Crystal & Space group & Theory & Unit-cell volume (hexagonal axes, 42 atoms) [Å³] \\
\hline
rhombohedral BeCd$_{6}$S$_{7}$ & R3, No. 146 & GGA-PBEsol & 954.3 \\